Calculated properties

alpha-Al2O3 (R-3c), Mn on Al's site; HSE06; zero-phonon line (ZPL) for electron capture at q = 0 4.28 eV; lattice reorganization energy λ (e⁻ capture, initial q = 0) 1.72 eV; mean phonon energy ħω for electron capture at q = 0 87 meV; lower bound on the electron–phonon coupling strength (Huang–Rhys S) for electron capture at defect charge 0 19.7; classical activation energy for non-radiative electron capture by a centre of charge 0 0.95 eV; photoluminescence peak energy for radiative recombination of a conduction-band electron with the defect in charge state 0 2.56 eV
BaY$_{2}$Mg$_{3}$ (#123); r2SCAN; nearest-neighbour Y–Mg distance 3.30 Å; nearest-neighbour Ba–Mg distance 3.77 Å
Sr$_{2}$AuGa$_{7}$(112) slab (#99), AuGa-terminated, with Sr$_{2}$Ga$_{4}$ beneath and, on the other side, terminated by 2 Ga, with Sr$_{2}$Ga$_{4}$ beneath; r2SCAN; mean surface energy γ 0.78 J/m²; mean tensile surface stress averaged over in-plane directions 1.4 N/m
MnRh6Ir (P4/mmm); r²SCAN + SOC; magnetocrystalline anisotropy constant 1.06 MJ/m³; magnetocrystalline anisotropy energy 0.73 meV per magnetic atom
TlTaWMoSe6 (P-6), (0001) surface; band alignment in G0W0 (on r²SCAN's bands); surface G0W0 ionization potential 4.22 eV; surface electron affinity from one-shot GW 2.91 eV
MnCoGa(101) slab (#107), Co-terminated, with Ga beneath and, on the other side, Mn-terminated, with Ga beneath; r2SCAN; mean surface energy γ 1.91 J/m²; mean tensile surface stress averaged over in-plane directions 2.0 N/m
Ba$_{2}$Eu$_{2}$Bi$_{2}$O (#139); r²SCAN+rVV10; magnetization 0.72 T; DOS spin polarization at E$_{F}$ 68 %
Ho$_{2}$CdGe$_{2}$ (#127); r2SCAN; small-sphere absorption in water over the 400–700 nm range 11 μm²/μm³; small-sphere absorption in water over the 700–1350 nm range 5.0 μm²/μm³
BaCeAg2Br8 (P-1); r²SCAN+rVV10 shifted to the HSE06 gap; refractive index extrapolated to infinite wavelength 2.09; ion-clamped dielectric constant 4.37; refractive index at a wavelength of 589 nm 1.96; static electronic birefringence 0.161; birefringence at 589 nm 0.672; direct-transition absorption onset at α = 1 × 10⁴ cm⁻¹ 1.55 eV
KY(CN$_{2}$)$_{2}$ (#60); r²SCAN + SOC; E$_{g}$ (r2SCAN+SOC) 4.31 eV
Ca$_{2}$Cu$_{2}$Zn (#15); r2SCAN; worst-axis resistivity scaling figure of merit ρ$_{0}$ × λ 22.0 ×10⁻¹⁶ Ω m²
K2CdCl2Br2 (I4/mmm); PBEsol (remark: doubtful); harmonic average of the effective mass of holes over crystal directions 1.539 m_e
NaFe(CO3)(SeO3) (R3); r²SCAN+U; volume per atom 11.7 Å3/atom
Rb2Hg2PdBr4Cl4 (C2/m); r²SCAN+rVV10; Rb 4p orbital occupancy per atom 6.0; band center ε_4p − E$_{VBM}$ of occupied Rb states -9.48 eV; Hg 5d orbital occupancy per atom 9.9; band center ε_5d − E$_{VBM}$ of occupied Hg states -6.22 eV; Pd 4d orbital occupancy per atom 8.8; band center ε_4d − E$_{VBM}$ of occupied Pd states -1.51 eV
TaNb10 (C2/m), +0.5% biaxial strain in the (001) plane; r2SCAN; near-Fermi-level density of states (DOS, window half-width ≈ 0.4 eV) 1.366 states/eV per atom; strain-induced change in total energy 0.413 meV atom⁻¹; mean biaxial stress (tension positive) 0.654 GPa
EuNiAmSbO6 (F-43m); HSE06; computed energy band gap 0.00 eV